amorphous SiO2/largely crystalline HfO2 with an oxide layer whose cations are 50% Ba and 50% P by r2SCAN with HSE06's opening (remark: a learned potential made the glass) → computed slab gap 4.794 eV